Calculated properties

Formula; Space group; Theory; RPA underestimation of the cohesive energy [eV per atom]
ordered CaSe₀.₂₅S₀.₇₅; Pm-3m, cubic; derived from diffusion Monte Carlo on cohesion (with LDA's fixed nodes) and from the RPA on formation and cohesion (on r2SCAN's orbitals); 0.21